Calculated properties

| Compound | Symmetry | Functional | Result |
|---|---|---|---|
| CuBiVO4 | P4322 | PBE+U | cell volume (28 atoms) 428.4 Å³ |
| RuN2 (ruthenium nitride) | Pnnm | HSE06 | cell volume (Z = 2) 52.84 Å³ |